monoclinic Bi₃ScSe₄Cl₄ [Cm]; rVV10; effective mass of electrons: 0.31 mₑ
triclinic C₁₀H₁₁ClN₃O₄P [P1̄]; r2SCAN+rVV10; effective mass of electrons: 5.70 mₑ
tetragonal CsSrBi intermetallic [P4/nmm], at a pressure of 2 GPa; HSE06; effective mass of electrons: 0.18 mₑ
cubic Cs₃TbF₆ (cesium terbium fluoride) [Fm3̄m]; PBEsol+U; effective mass of electrons: 0.47 mₑ
tetragonal Cs₃Cd₂Cl₇ (cesium cadmium chloride) [I4/mmm]; r2SCAN+rVV10; effective mass of electrons: 0.49 mₑ
Rb₂Ca₂S₃O₁₂ langbeinite; r²SCAN; effective mass of electrons: 0.54 mₑ
BaCo3O6 [C2/m]; r2SCAN+U; effective mass of electrons: 40.00 mₑ
orthorhombic Al₃B₂As₅ [Imm2], at the lattice parameters of Ga₃B₂As₅; MS0; effective mass of electrons: 0.33 mₑ
C18H10F3NO6S4 [P-1]; rVV10; effective mass of electrons: 7.11 mₑ
cubic K₄Pa₃NbO₁₂ (potassium protactinium niobium oxide) [Im3̄m]; r²SCAN; effective mass of electrons: 11.00 mₑ
LiIn2PaSe4 [P2/m]; r2SCAN+rVV10; effective mass of electrons: 3.50 mₑ
C7H9LiO9S [P-1]; r2SCAN+rVV10; effective mass of electrons: 9.40 mₑ
rhombohedral boron nitride, [11̄00], [112̄0] shear strain component = +4.5%; vdW-DF-C09; effective mass of electrons: 0.49 mₑ
C18H8N4O2 [C2/m], at 2 GPa; HSE06+D3 (remark: doubtful); effective mass of electrons: 1.25 mₑ
trigonal La₂CN₂O₂ [P3̄m1]; r²SCAN (remark: doubtful); effective mass of electrons: 1.40 mₑ
orthorhombic KH₂SI [Pmma]; r²SCAN; effective mass of electrons: 0.42 mₑ